- Cs2BaNpSe4 in P2/m: r2SCAN+rVV10 energy above the convex hull 16 meV per atom, crystal binding energy relative to isolated atoms 4.22 eV/atom, mass density 5.45 g/cc, ΔE_f with SOC -1.789 eV/atom
- Zr3Ni2Pd2Sb4 in Pm: DFT (r2SCAN) ħω_p 1.28 eV, root-mean-square Fermi velocity 2.07 ×10⁵ m/s, ρλ 68.3 ×10⁻¹⁶ Ω m², smallest intraband plasma frequency 0.81 eV, max. plasma freq. 1.59 eV, resistivity–mean free path product along the best axis 52.4 ×10⁻¹⁶ Ω m²
- SrCu2S2 in Fddd: r2SCAN shifted to the HSE06 gap RI (long-wavelength limit) 2.64, electronic contribution to the dielectric constant 6.94, real refractive index (589 nm) 2.93, double refraction at long wavelengths 0.154, double refraction for 589 nm light 0.186, optical absorption edge at 1 μm⁻¹ (direct transitions only) 2.15 eV
- 2H-AgCoO2 in P63/mmc, holes: r2SCAN+U + spin-orbit coupling Seebeck coefficient (1e+18 cm⁻³ doping, 300 K) 826 μV/K, Seebeck coefficient (1e+19 cm⁻³ doping, 300 K) 628 μV/K, Seebeck coefficient (1e+20 cm⁻³ doping, 300 K) 430 μV/K, Seebeck coefficient (1e+21 cm⁻³ doping, 300 K) 231 μV/K